Computed values

| crystal | space group | method | electron-phonon coupling constant λ |
|---|---|---|---|
| ZrInH | P-6m2 | linear response in r2SCAN | 0.32 |
| MoPd$_4$Pt$_4$ | I4/mmm, no. 139 | linear response in PBEsol | 0.22 |
| LaAuGa | I4$_1$md, no. 109 | linear response in PBEsol | 1.72 |
| LiGa$_3$ | Pm$\bar{3}$m, no. 221 | linear response in PBEsol | 0.68 |